Calculated properties

When the 151Eu Mössbauer spectrum of EuGe3Rh in I4mm, #107 is calculated with r²SCAN, the δ(Eu) relative to EuF3 is -9.7 mm/s, the Eu quadrupole coupling constant is 2.80 mm/s, the Vzz at the Eu nucleus is 2.23 ×10²¹ V/m² and the Eu-site field-gradient asymmetry parameter is 0.03. We ran r²SCAN on CoCrIr2 in Cmcm, #63 and found that its stiffness coefficient c11 is 398 GPa, its stiffness coefficient c12 is 172 GPa, its stiffness coefficient c13 is 107 GPa, its stiffness coefficient c22 is 439 GPa, its stiffness coefficient c23 is 141 GPa and its stiffness coefficient c33 is 432 GPa. When C16H10N4O2 in P-1 is calculated with r2SCAN+rVV10, the conduction-band effective mass 19° off the ac-plane normal is 4.2 m_0, the electron effective mass in a direction tilted 17 degrees from the a axis is 13 m_0 and the electron mass 6° off the ab-plane normal is 17 m_0. We ran LDA on BaI6KRbSr in R3, #146 (remark: doubtful: it relaxed to a cell whose proportions differ from the given one's by over 8%) and found that its E_form is -2.16 eV/atom. When C9H17B9FeO2 in P-1 is calculated with r2SCAN+rVV10, the conduction-band effective mass 13° off the ac-plane normal is 7.0 m_0, the electron effective mass in a direction tilted 6 degrees from the a axis is 16 m_0 and the electron mass 12° off the ab-plane normal is 43 m_0. When a neutral Y vacancy (next to 2 Bi, 1 Si and 3 Te) in Bi3SiTe4Y8 in R-3m, #166 (32-atom simulation cell, with respect to the elemental phases) is calculated with HSE (remark: doubtful: it includes the strain energy of another functional's geometry), the defect formation enthalpy ΔHf is 2.35 eV. When ReTe2 in P-1 is calculated with HSE, the calculated minimum direct band gap is 1.10 eV, the calculated Eg (with SOC) is 0.80 eV and the calculated min. direct gap (incl. SOC) is 1.01 eV. When AgF2 in Cmce is calculated with r²SCAN, the mean Bader atomic volume of silver is 15.5 Å3 and the mean Bader atomic volume of fluorine is 13.2 Å3. We ran r²SCAN on CaCuSb in P6_3/mmc, #194 and found that its wavenumber shift per unit pressure of the highest-lying mode is 5.5 cm-1/GPa, its −d ln ω_max/d ln V is 1.30, its min. Grüneisen γ (modes ≥ 50 cm-1) is -3.7 and its B0 is 53 GPa. When Ba5LaTe6 in C2/m, #12 is calculated with r2SCAN+rVV10, the bulk modulus is 36 GPa. We ran r2SCAN shifted to the HSE06 gap on Cs4AmO6 in R-3c and found that its calculated absorption onset energy minus bandgap is 0.29 eV, its absorption threshold for vertical transitions at α = 10 μm⁻¹ is 2.77 eV, its direct contribution to the absorption coefficient at 589 nm is 0.00 per μm and its η_max of an ideal 0.5 μm thick solar cell (direct transitions only) is 8.7 %. We ran HSE on F9K3Mg2Mn in P-3m1, #164 and found that its calculated minimum direct band gap is 5.85 eV.